Simulation summary

HSE06 with spin-orbit coupling where it matters, averaged at 300 K, over all directions gives orthorhombic Be₂ZnS₃ (space group #44) an average effective mass of holes with the HSE06 hybrid functional of 0.61 m₀.